Calculated properties

* MoPd₂Pt in #139: DFT-r2SCAN closest Mo–Pt contact distance 2.71 Å, dNN(Pd–Pd) 2.71 Å
* rock-salt NpTe: r²SCAN+rVV10 ωp 2.83 eV, √⟨v_F²⟩ 3.40 ×10⁵ m/s, electrical resistivity times electron MFP 22.5 ×10⁻¹⁶ Ω m²
* La2PtCu in P21/m: DFT-r2SCAN perceptual lightness L* 74, CIELAB a* 2, CIELAB b* (+ yellow, − blue) 9, C*ab 9
* BaSrSi₄ in #62: DFT-r2SCAN mean Bader atomic volume of barium 28.0 Å3, mean Bader atomic volume of strontium 21.7 Å3, mean Bader atomic volume of silicon 29.9 Å3